{"compound": "Li₂VO₂N", "space_group": "Cmc2₁", "method": "r2SCAN+rVV10", "conventional cell volume (Z = 4) [Å³]": 253.9, "volume per atom [Å³]": 10.58}
{"compound": "Hf3ZrCN3", "space_group": "R3m", "method": "GGA-PBE", "unit cell volume (hexagonal axes, Z = 3) [Å³]": 288.6}
{"compound": "V₂Tc₈Mn₆Ru₈AlSi₇", "space_group": "Fm3̄m", "method": "r²SCAN", "volume of the conventional unit cell [Å³]": 1649, "number of formula units Z": 4}
{"compound": "WMo2VC4", "space_group": "Pmm2", "method": "r²SCAN", "unit cell volume [Å³]": 80.74, "number of atoms in the cell": 8}
{"compound": "delta-Ni₂Al₃", "method": "DFT-LDA", "unit-cell volume (5 atoms) [Å³]": 65.77}
{"compound": "Li2AuAs", "space_group": "P63/mmc", "method": "vdW-DF3-opt1", "cell volume [Å³]": 134.1, "number of formula units Z": 2}
{"compound": "Sr₂Mg₁₄Cd₃", "space_group": "R3̄m", "method": "r²SCAN", "cell volume (hexagonal axes, 57 atoms) [Å³]": 1409}
{"compound": "As₄Se₃", "space_group": "R3̄m", "method": "MACE-MPA-0+D3(BJ) (machine-learned potential)", "unit cell volume (hexagonal axes) [Å³]": 468.1, "number of formula units Z": 3}
{"compound": "TaMo₃", "space_group": "P2/m", "method": "MACE-MPA-0 (machine-learned potential)", "unit cell volume [Å³]": 65.24, "number of atoms in the cell": 4, "volume per atom [Å³]": 16.31}
{"compound": "Ag3AuSe2", "space_group": "R-3m", "method": "r²SCAN", "unit-cell volume (hexagonal axes, Z = 3) [Å³]": 522.4, "volume per atom [Å³]": 29.02}
{"compound": "BeTe", "space_group": "F4̄3m", "method": "TM", "unit cell volume [Å³]": 175.9, "number of atoms in the cell": 8}
{"compound": "ScBiSb₂Se₂Te₄", "space_group": "Pm", "method": "PET-MAD-S 1.6+D3(BJ) (machine-learned potential)", "unit-cell volume [Å³]": 305.8, "number of formula units Z": 1}
{"compound": "GaAl₂P₂As", "space_group": "Cm", "method": "GGA-PBEsol", "volume of the unit cell [Å³]": 506.9, "number of atoms in the cell": 24}
{"compound": "Rb₂Cd(SeO₃)₂", "space_group": "R3̄m", "method": "HSE", "cell volume V (hexagonal axes, 33 atoms) [Å³]": 576.2, "volume per atom [Å³]": 17.46}
{"compound": "Cs₂SrCdCl₆", "space_group": "Fm3̄m", "method": "r2SCAN+D4", "unit cell volume (40 atoms) [Å³]": 1285}
{"compound": "NaAu₄In₄", "space_group": "I4/m", "method": "r²SCAN", "conventional cell volume [Å³]": 464.8, "number of formula units Z": 2, "volume per atom [Å³]": 25.82}